Simulation summary

LaB2C2 (space group P4/mbm, #127) | PBEsol | bulk modulus: 173 GPa